Task: estimate the HSE06 + SOC result for chalcopyrite CdSiAs2 (I-42d).
Answer: intrinsic thermopower at 900 K -512 μV/K

Task: estimate the HSE06 + SOC result for ordered Bi2Se0.5S2.5 (C2/m).
Answer: intrinsic thermopower at room temperature -537 μV/K, intrinsic thermopower at 600 K -306 μV/K and intrinsic thermopower at 900 K -226 μV/K

Q: What does r²SCAN + SOC give for CaAg2S2 (P-3m1)?
A: The intrinsic S_aa(900 K) is -448 μV/K and the thermopower S (undoped, c direction, 900 K) is -438 μV/K.

Q: What does HSE06 + SOC give for CaZnGe (P63/mmc)?
A: The intrinsic S_aa(900 K) is 16 μV/K, the thermopower S (undoped, c direction, 300 K) is -148 μV/K, the thermopower S (undoped, c direction, 600 K) is -180 μV/K and the thermopower S (undoped, c direction, 900 K) is -189 μV/K.

Task: estimate the HSE06 + SOC result for LaBiOS2 (P4/nmm).
Answer: intrinsic thermopower at 600 K -141 μV/K and intrinsic thermopower at 900 K -110 μV/K

Task: estimate the r²SCAN + SOC result for As2SeS2 (P21/c) (remark: The undoped crystal's own electrons and holes change the coefficient by 10 μV/K or more up to 10¹⁸ per cm³ at 900 K, and the second set's often at heavier doping and lower temperature too. Those values hang on the gap, and on giving electrons and holes the same relaxation time. r2SCAN usually makes a gap too narrow. HSE06 gives these bands a gap of 1.80 eV).
Answer: intrinsic thermopower at 600 K -320 μV/K and intrinsic thermopower at 900 K -291 μV/K

Task: estimate the r²SCAN + SOC result for InSbS (C2/m) (remark: The undoped crystal's own electrons and holes change the coefficient by 10 μV/K or more up to 10¹⁸ per cm³ at 900 K, and the second set's often at heavier doping and lower temperature too. Those values hang on the gap, and on giving electrons and holes the same relaxation time. r2SCAN usually makes a gap too narrow. HSE06 gives these bands a gap of 1.34 eV).
Answer: Seebeck coefficient along the maximum-conductivity direction at zero doping and T = 600 K -164 μV/K, Seebeck coefficient along the maximum-conductivity direction at zero doping and T = 900 K -204 μV/K, Seebeck coefficient α without doping (second most conductive axis, T = 600 K) -537 μV/K, Seebeck coefficient α without doping (second most conductive axis, T = 900 K) -243 μV/K, Seebeck coefficient S of the undoped material at 600 K along the principal axis of lowest conductivity -829 μV/K and Seebeck coefficient S of the undoped material at 900 K along the principal axis of lowest conductivity -563 μV/K

Q: What does r²SCAN + SOC give for hexagonal BaZrSe3 (P63/mmc) (remark: The undoped crystal's own electrons and holes change the coefficient by 10 μV/K or more up to 10¹⁹ per cm³ at 300 K, up to 10²⁰ at 600 K and up to 10²⁰ at 900 K, and the second set's often at heavier doping and lower temperature too. Those values hang on the gap, and on giving electrons and holes the same relaxation time. r2SCAN can close a real gap. HSE06 gives these bands a gap of 0.02 eV)?
A: The intrinsic thermopower at room temperature is 26 μV/K, the intrinsic thermopower at 600 K is 4 μV/K and the intrinsic thermopower at 900 K is 4 μV/K.

Q: What does r²SCAN + SOC give for YAsS (Pnma) (remark: The undoped crystal's own electrons and holes change the coefficient by 10 μV/K or more up to 10¹⁹ per cm³ at 300 K, up to 10¹⁹ at 600 K and up to 10²⁰ at 900 K, and the second set's often at heavier doping and lower temperature too. Those values, of which some even have their sign reversed, hang on the gap, and on giving electrons and holes the same relaxation time. r2SCAN usually makes a gap too narrow)?
A: The intrinsic thermopower at room temperature is -79 μV/K, the intrinsic thermopower at 600 K is -69 μV/K and the intrinsic thermopower at 900 K is -69 μV/K.

Task: estimate the r²SCAN + SOC result for Ag2HgGeS4 (I-42m) (remark: The undoped crystal's own electrons and holes change the coefficient by 10 μV/K or more up to 10¹⁸ per cm³ at 600 K and up to 10¹⁹ at 900 K, and the second set's often at heavier doping and lower temperature too. Those values, of which some even have their sign reversed, hang on the gap, and on giving electrons and holes the same relaxation time. r2SCAN usually makes a gap too narrow. HSE06 gives these bands a gap of 1.22 eV).
Answer: intrinsic thermopower at room temperature -682 μV/K, intrinsic thermopower at 600 K -327 μV/K and intrinsic thermopower at 900 K -216 μV/K

Task: estimate the r²SCAN + SOC result for full-Heusler Ba2AuSb (remark: The undoped crystal's own electrons and holes change the coefficient by 10 μV/K or more up to 10¹⁹ per cm³ at 900 K, and the second set's often at heavier doping and lower temperature too. Those values hang on the gap, and on giving electrons and holes the same relaxation time. r2SCAN usually makes a gap too narrow. HSE06 gives these bands a gap of 0.90 eV).
Answer: intrinsic thermopower at 600 K -134 μV/K and intrinsic thermopower at 900 K -53 μV/K

Q: What does HSE06 + SOC give for Heusler YPd2Sb?
A: The intrinsic thermopower at room temperature is -7 μV/K, the intrinsic thermopower at 600 K is -13 μV/K and the intrinsic thermopower at 900 K is -15 μV/K.

Q: What does HSE06 + SOC give for YAgSeS (P21)?
A: The Seebeck coefficient along the maximum-conductivity direction at zero doping and T = 900 K is -350 μV/K and the Seebeck coefficient α without doping (second most conductive axis, T = 900 K) is 202 μV/K.

Q: What does HSE06 + SOC give for CaZnSn (P63/mmc)?
A: The intrinsic thermopower at room temperature is -34 μV/K, the intrinsic thermopower at 600 K is -55 μV/K and the intrinsic thermopower at 900 K is -63 μV/K.

Task: estimate the r²SCAN + SOC result for Ta2PdSe6 (C2/m) (remark: The undoped crystal's own electrons and holes change the coefficient by 10 μV/K or more up to 10²⁰ per cm³ at 300 K, up to 10²⁰ at 600 K and up to 10²¹ at 900 K, and the second set's often at heavier doping and lower temperature too. Those values, of which some even have their sign reversed, hang on the overlap, and on giving electrons and holes the same relaxation time. r2SCAN can close a real gap).
Answer: Seebeck coefficient S of the undoped material at room temperature along the principal axis of lowest conductivity 36 μV/K and Seebeck coefficient S of the undoped material at 600 K along the principal axis of lowest conductivity 20 μV/K

Task: estimate the HSE06 + SOC result for InSnSbSe (R3m).
Answer: intrinsic thermopower at room temperature 27 μV/K, intrinsic thermopower at 600 K 25 μV/K and intrinsic thermopower at 900 K 20 μV/K

Task: estimate the r²SCAN + SOC result for LaCuZnP2 (P3m1) (remark: The undoped crystal's own electrons and holes change the coefficient by 10 μV/K or more up to 10¹⁸ per cm³ at 300 K, up to 10¹⁹ at 600 K and up to 10²⁰ at 900 K, and the second set's often at heavier doping and lower temperature too. Those values, of which some even have their sign reversed, hang on the gap, and on giving electrons and holes the same relaxation time. r2SCAN usually makes a gap too narrow. HSE06 gives these bands a gap of 0.48 eV).
Answer: intrinsic thermopower at room temperature -57 μV/K, intrinsic thermopower at 600 K -43 μV/K and intrinsic thermopower at 900 K -34 μV/K

Q: What does r²SCAN + SOC give for Cs2Te5 (Cmcm) (remark: The undoped crystal's own electrons and holes change the coefficient by 10 μV/K or more up to 10¹⁸ per cm³ at 600 K and up to 10¹⁹ at 900 K, and the second set's often at heavier doping and lower temperature too. Those values, of which some even have their sign reversed, hang on the gap, and on giving electrons and holes the same relaxation time. r2SCAN usually makes a gap too narrow. HSE06 gives these bands a gap of 0.83 eV)?
A: The thermopower S (undoped, c direction, 300 K) is 108 μV/K, the thermopower S (undoped, c direction, 600 K) is 73 μV/K and the thermopower S (undoped, c direction, 900 K) is 50 μV/K.

Q: What does r²SCAN + SOC give for Ag4HgGe2S7 (Cc) (remark: The undoped crystal's own electrons and holes change the coefficient by 10 μV/K or more up to 10¹⁹ per cm³ at 900 K, and the second set's often at heavier doping and lower temperature too. Those values, of which some even have their sign reversed, hang on the gap, and on giving electrons and holes the same relaxation time. r2SCAN usually makes a gap too narrow. HSE06 gives these bands a gap of 1.62 eV)?
A: The Seebeck coefficient along the maximum-conductivity direction at zero doping and T = 600 K is -719 μV/K, the Seebeck coefficient along the maximum-conductivity direction at zero doping and T = 900 K is -499 μV/K, the Seebeck coefficient α without doping (second most conductive axis, T = 600 K) is -608 μV/K, the Seebeck coefficient α without doping (second most conductive axis, T = 900 K) is -459 μV/K, the Seebeck coefficient S of the undoped material at 600 K along the principal axis of lowest conductivity is -648 μV/K and the Seebeck coefficient S of the undoped material at 900 K along the principal axis of lowest conductivity is -447 μV/K.

Task: estimate the HSE06 + SOC result for ScTaS4 (P2/m).
Answer: Seebeck coefficient along the maximum-conductivity direction at zero doping and T = 600 K -541 μV/K, Seebeck coefficient along the maximum-conductivity direction at zero doping and T = 900 K -381 μV/K, Seebeck coefficient α without doping (second most conductive axis, T = 600 K) 677 μV/K, Seebeck coefficient α without doping (second most conductive axis, T = 900 K) 522 μV/K, Seebeck coefficient S of the undoped material at 600 K along the principal axis of lowest conductivity 586 μV/K and Seebeck coefficient S of the undoped material at 900 K along the principal axis of lowest conductivity 529 μV/K

Task: estimate the r²SCAN + SOC result for InAlSe2 (I4/mcm) (remark: The undoped crystal's own electrons and holes change the coefficient by 10 μV/K or more up to 10²¹ per cm³ at 300 K, up to 10²¹ at 600 K and up to 10²¹ at 900 K, and the second set's often at heavier doping and lower temperature too. Those values, of which some even have their sign reversed, hang on the overlap, and on giving electrons and holes the same relaxation time. r2SCAN can close a real gap. HSE06 gives these bands no gap).
Answer: intrinsic thermopower at room temperature -1 μV/K, intrinsic thermopower at 600 K 0 μV/K and intrinsic thermopower at 900 K 1 μV/K

Task: estimate the HSE06 + SOC result for Ba2MgBi2 (Ibam).
Answer: intrinsic thermopower at room temperature 75 μV/K, intrinsic thermopower at 600 K 22 μV/K and intrinsic thermopower at 900 K 4 μV/K

Task: estimate the r²SCAN + SOC result for BiSiTe3 (P-31m) (remark: The undoped crystal's own electrons and holes change the coefficient by 10 μV/K or more up to 10¹⁹ per cm³ at 600 K and up to 10¹⁹ at 900 K, and the second set's often at heavier doping and lower temperature too. Those values, of which some even have their sign reversed, hang on the gap, and on giving electrons and holes the same relaxation time. r2SCAN usually makes a gap too narrow. HSE06 gives these bands a gap of 0.34 eV).
Answer: intrinsic S_aa(300 K) -324 μV/K, intrinsic S_aa(600 K) -188 μV/K, intrinsic S_aa(900 K) -116 μV/K, thermopower S (undoped, c direction, 300 K) 239 μV/K, thermopower S (undoped, c direction, 600 K) 211 μV/K and thermopower S (undoped, c direction, 900 K) 198 μV/K

Task: estimate the r²SCAN + SOC result for TiCoP (Pnma) (remark: The undoped crystal's own electrons and holes change the coefficient by 10 μV/K or more up to 10²¹ per cm³ at 300 K, up to 10²¹ at 600 K and up to 10²¹ at 900 K, and the second set's often at heavier doping and lower temperature too. Those values, of which some even have their sign reversed, hang on the overlap, and on giving electrons and holes the same relaxation time. r2SCAN can close a real gap. HSE06 gives these bands no gap).
Answer: intrinsic thermopower at room temperature 4 μV/K, intrinsic thermopower at 600 K -7 μV/K and intrinsic thermopower at 900 K -9 μV/K

Q: What does r²SCAN + SOC give for SrBiGaO5 (C2/c)?
A: The intrinsic thermopower at 900 K is -797 μV/K.

Task: estimate the r²SCAN + SOC result for CuInZrS3 (Cmcm) (remark: The undoped crystal's own electrons and holes change the coefficient by 10 μV/K or more up to 10¹⁸ per cm³ at 600 K and up to 10¹⁹ at 900 K, and the second set's often at heavier doping and lower temperature too. Those values hang on the gap, and on giving electrons and holes the same relaxation time. r2SCAN usually makes a gap too narrow. HSE06 gives these bands a gap of 1.14 eV).
Answer: intrinsic thermopower at 600 K 78 μV/K and intrinsic thermopower at 900 K 23 μV/K

Q: What does r²SCAN + SOC give for Sr2Pb (Pnma) (remark: The undoped crystal's own electrons and holes change the coefficient by 10 μV/K or more up to 10¹⁹ per cm³ at 600 K and up to 10²⁰ at 900 K, and the second set's often at heavier doping and lower temperature too. Those values, of which some even have their sign reversed, hang on the gap, and on giving electrons and holes the same relaxation time. r2SCAN usually makes a gap too narrow. HSE06 gives these bands a gap of 0.12 eV)?
A: The thermopower S (undoped, c direction, 900 K) is -313 μV/K.

Task: estimate the r²SCAN + SOC result for Cd3Te2S (P3m1) (remark: The undoped crystal's own electrons and holes change the coefficient by 10 μV/K or more up to 10¹⁸ per cm³ at 600 K and up to 10¹⁹ at 900 K, and the second set's often at heavier doping and lower temperature too. Those values, of which some even have their sign reversed, hang on the gap, and on giving electrons and holes the same relaxation time. r2SCAN usually makes a gap too narrow. HSE06 gives these bands a gap of 0.70 eV).
Answer: intrinsic thermopower at room temperature -240 μV/K, intrinsic thermopower at 600 K -156 μV/K and intrinsic thermopower at 900 K -128 μV/K

Task: estimate the r²SCAN + SOC result for Li3LaBi2 (P-3m1) (remark: The undoped crystal's own electrons and holes change the coefficient by 10 μV/K or more up to 10¹⁹ per cm³ at 300 K, up to 10²⁰ at 600 K and up to 10²⁰ at 900 K, and the second set's often at heavier doping and lower temperature too. Those values, of which some even have their sign reversed, hang on the overlap, and on giving electrons and holes the same relaxation time. r2SCAN can close a real gap. HSE06 gives these bands no gap).
Answer: intrinsic S_aa(300 K) -73 μV/K, intrinsic S_aa(600 K) -53 μV/K, intrinsic S_aa(900 K) -44 μV/K, thermopower S (undoped, c direction, 300 K) 35 μV/K, thermopower S (undoped, c direction, 600 K) 55 μV/K and thermopower S (undoped, c direction, 900 K) 78 μV/K

Task: estimate the HSE06 + SOC result for In5SnSb3Te (P1).
Answer: intrinsic thermopower at room temperature -176 μV/K, intrinsic thermopower at 600 K -104 μV/K and intrinsic thermopower at 900 K -84 μV/K

Q: What does HSE06 + SOC give for BaTaO2N (P4/mmm)?
A: The intrinsic thermopower at 900 K is -173 μV/K.

Task: estimate the r²SCAN + SOC result for SrCaZnSbP (Cmc21) (remark: The undoped crystal's own electrons and holes change the coefficient by 10 μV/K or more up to 10¹⁸ per cm³ at 600 K and up to 10¹⁹ at 900 K, and the second set's often at heavier doping and lower temperature too. Those values hang on the gap, and on giving electrons and holes the same relaxation time. r2SCAN usually makes a gap too narrow. HSE06 gives these bands a gap of 0.61 eV).
Answer: intrinsic thermopower at room temperature 258 μV/K, intrinsic thermopower at 600 K 143 μV/K and intrinsic thermopower at 900 K 103 μV/K